DFT results

1. Be$_{12}$GeB$_{6}$ (P1): r²SCAN volume 8 Å³/atom
2. Zr$_{3}$Hf$_{3}$CN$_{5}$ (Pmm2): BEEF-vdW mean density of states in a window of roughly ±0.4 eV centred on E$_{F}$ 0.278 states/eV per atom